Calculations on PdZn2O4 (No. 91) (T/K = 600) with r2SCAN yield an ω at 50% κ_ph accumulation (100 nm grains) of 68 cm^-1 and an ω at 90% κ_ph accumulation (100 nm grains) of 131 cm^-1.
With r2SCAN+rVV10, we obtain for BaBAsS4 (No. 62) (T/K = 600) an ω at 50% κ_ph accumulation (100 nm grains) of 41 cm^-1 and an ω at 90% κ_ph accumulation (100 nm grains) of 164 cm^-1.
Calculations on ZnBe3Te4 (P-43m) (at 600 K) with r2SCAN yield an ω at 50% κ_ph accumulation (100 nm grains) of 76 cm^-1 and an ω at 90% κ_ph accumulation (100 nm grains) of 128 cm^-1.
With r2SCAN, we obtain for BaZnBe2B2O6F2 (No. 147) (T/K = 600) an ω at 50% κ_ph accumulation (100 nm grains) of 120 cm^-1 and an ω at 90% κ_ph accumulation (100 nm grains) of 685 cm^-1.
Calculations on CrMn3O6 (No. 148) (T/K = 600) with r2SCAN+U yield an ω at 50% κ_ph accumulation (100 nm grains) of 85 cm^-1 and an ω at 90% κ_ph accumulation (100 nm grains) of 265 cm^-1.
With r2SCAN+U, we obtain for VNb2Ba3O9 (No. 164) (T/K = 600) an ω at 50% κ_ph accumulation (100 nm grains) of 85 cm^-1 and an ω at 90% κ_ph accumulation (100 nm grains) of 324 cm^-1.
With r2SCAN, we obtain for CaTiTeO6 (P312) (at 300 K) an ω at 50% κ_ph accumulation (100 nm grains) of 90 cm^-1 and an ω at 90% κ_ph accumulation (100 nm grains) of 234 cm^-1.
With r2SCAN, we obtain for InGeIrO6 (P-31c) (at 600 K) an ω at 50% κ_ph accumulation (100 nm grains) of 80 cm^-1 and an ω at 90% κ_ph accumulation (100 nm grains) of 198 cm^-1.
Calculations on SnBeSb2 (No. 122) (T/K = 300) with r2SCAN+rVV10 yield an ω at 50% κ_ph accumulation (100 nm grains) of 59 cm^-1 and an ω at 90% κ_ph accumulation (100 nm grains) of 113 cm^-1.
With r2SCAN, we obtain for BaSr2F6 (I4/mmm) (at 300 K) an ω at 50% κ_ph accumulation (100 nm grains) of 78 cm^-1 and an ω at 90% κ_ph accumulation (100 nm grains) of 218 cm^-1.
Calculations on HfSc3Rb3Se8 (No. 166) (T/K = 600) with r2SCAN+rVV10 yield an ω at 50% κ_ph accumulation (100 nm grains) of 43 cm^-1 and an ω at 90% κ_ph accumulation (100 nm grains) of 205 cm^-1.
Calculations on Al3Te3I (Pnma) (at 600 K) with r2SCAN+rVV10 yield an ω at 50% κ_ph accumulation (100 nm grains) of 52 cm^-1 and an ω at 90% κ_ph accumulation (100 nm grains) of 98 cm^-1.
With r2SCAN, we obtain for BiGaRuO6 (P42nm) (at 300 K) an ω at 50% κ_ph accumulation (100 nm grains) of 92 cm^-1 and an ω at 90% κ_ph accumulation (100 nm grains) of 222 cm^-1.
Calculations on Mg5VO6 (C2/m) (at 600 K) with r2SCAN+U yield an ω at 50% κ_ph accumulation (100 nm grains) of 188 cm^-1 and an ω at 90% κ_ph accumulation (100 nm grains) of 355 cm^-1.
With r2SCAN+rVV10, we obtain for PbAlO2H2F3 (No. 2) (T/K = 300) an ω at 50% κ_ph accumulation (100 nm grains) of 42 cm^-1 and an ω at 90% κ_ph accumulation (100 nm grains) of 254 cm^-1.
Calculations on Sn7Ir5 (No. 107) (T/K = 600) with r2SCAN yield an ω at 50% κ_ph accumulation (100 nm grains) of 45 cm^-1 and an ω at 90% κ_ph accumulation (100 nm grains) of 107 cm^-1.
With r2SCAN, we obtain for BiCaO3 (No. 146) (T/K = 600) an ω at 50% κ_ph accumulation (100 nm grains) of 52 cm^-1 and an ω at 90% κ_ph accumulation (100 nm grains) of 181 cm^-1.
With r2SCAN+U, we obtain for SnCr2TeO8 (No. 65) (T/K = 600) an ω at 50% κ_ph accumulation (100 nm grains) of 136 cm^-1 and an ω at 90% κ_ph accumulation (100 nm grains) of 309 cm^-1.
With r2SCAN+U, we obtain for O'3-MnNaO2 (T/K = 300) an ω at 50% κ_ph accumulation (100 nm grains) of 179 cm^-1 and an ω at 90% κ_ph accumulation (100 nm grains) of 361 cm^-1.
Calculations on ordered Mg0.25Cd0.5Zn0.25Se (No. 82) (T/K = 300) with r2SCAN+rVV10 yield an ω at 50% κ_ph accumulation (100 nm grains) of 39 cm^-1 and an ω at 90% κ_ph accumulation (100 nm grains) of 102 cm^-1.
Calculations on AlSe (No. 12) (T/K = 600) with r2SCAN+rVV10 yield an ω at 50% κ_ph accumulation (100 nm grains) of 65 cm^-1 and an ω at 90% κ_ph accumulation (100 nm grains) of 119 cm^-1.
Calculations on olivine-type GaYCaO4 (T/K = 600) with r2SCAN yield an ω at 50% κ_ph accumulation (100 nm grains) of 82 cm^-1 and an ω at 90% κ_ph accumulation (100 nm grains) of 194 cm^-1.
Calculations on Y3NaSiS7 (No. 173) (T/K = 300) with r2SCAN yield an ω at 50% κ_ph accumulation (100 nm grains) of 54 cm^-1 and an ω at 90% κ_ph accumulation (100 nm grains) of 154 cm^-1.
Calculations on rock-salt ZnO (No. 225) (T/K = 300) with r2SCAN yield an ω at 50% κ_ph accumulation (100 nm grains) of 140 cm^-1 and an ω at 90% κ_ph accumulation (100 nm grains) of 308 cm^-1.